Calculated properties

| Compound | Space group | Method | Result |
|---|---|---|---|
| Cd<sub>2</sub>TeSe | P4mm, No. 99 | rev-vdW-DF2 | cell volume V 102.9 Å³; number of formula units Z 1 |
| scandium platinum silicide Sc<sub>2</sub>Pt<sub>3</sub>Si<sub>2</sub> | Pbam, No. 55 | revTPSS | volume of the conventional unit cell 221.3 Å³; number of atoms in the cell 14 |